First-principles data

## monoclinic HfO<sub>2</sub>(10-1)/cubic NiAl(110) stack
r²SCAN+rVV10 results
remark: this method missed its lab check
out-of-plane high-frequency dielectric constant of the film: 4.43

## rhombohedral YOF(01-12)/tetragonal WSi<sub>2</sub>(110) stack
r²SCAN+rVV10 results
remark: this method missed its lab check
out-of-plane high-frequency dielectric constant of the film: 3.31